Task: estimate the PBEsol result for orthorhombic YSc2N3 (Immm).
Answer: unit cell volume 146.7 Å³, number of formula units Z 2 and volume per atom 12.22 Å³

Q: What does LDA give for tetragonal ordered Sn0.75Si0.25 (P-4m2)?
A: The unit cell volume (4 atoms) is 119.1 Å³ and the volume per atom is 29.77 Å³.

Task: estimate the r²SCAN result for monoclinic Au5Al2 (C2/c).
Answer: unit cell volume (Z = 4) 473.9 Å³

Q: What does PBEsol give for monoclinic K3Na3Sb2O8 (P2)?
A: The unit cell volume is 237.0 Å³ and the number of formula units Z is 1.

Task: estimate the r²SCAN+rVV10 result for rhombohedral Y7FeI12 (R-3).
Answer: unit cell volume (hexagonal axes) 2183 Å³ and number of formula units Z 3

Q: What does r²SCAN+rVV10 give for Co3IrGeSi3 (R3)?
A: The unit cell volume (hexagonal axes, 24 atoms) is 277.3 Å³.

Task: estimate the SevenNet-l3i5 (machine-learned potential) result for orthorhombic TlInZnSiTe4 (I222).
Answer: unit cell volume (Z = 2) 516.5 Å³

Q: What does HSEsol give for triclinic Cs8Ta7ReSi8S40 (P1)?
A: The unit cell volume is 1650 Å³, the number of formula units Z is 1 and the volume per atom is 25.78 Å³.

Q: What does r²SCAN give for cubic potassium hexafluorosilicate (Fm-3m)?
A: The unit cell volume (36 atoms) is 519.1 Å³.

Q: What does r²SCAN give for trigonal MnVSe2 (P-3m1)?
A: The unit cell volume (Z = 1) is 76.80 Å³.

Task: estimate the MS-B86bl result for cubic TiFeIrZn (F-43m).
Answer: unit cell volume (Z = 4) 213.7 Å³

Q: What does r²SCAN give for trigonal CdTa27WSi8N40 (P3m1)?
A: The unit cell volume (77 atoms) is 843.1 Å³.

Q: What does r²SCAN give for hexagonal Ca7B2 (P6_3/m)?
A: The unit cell volume is 634.0 Å³, the number of formula units Z is 2 and the volume per atom is 35.22 Å³.

Q: What does PBEsol give for ZrTiNi2Si2 (P-4m2)?
A: The unit cell volume is 89.95 Å³ and the number of formula units Z is 1.

Task: estimate the r²SCAN result for monoclinic aluminum tetraoxycarbide (P2_1).
Answer: unit cell volume (Z = 2) 213.3 Å³ and volume per atom 11.85 Å³

Q: What does LDA give for β-lithium aluminide?
A: The unit cell volume (16 atoms) is 245.2 Å³.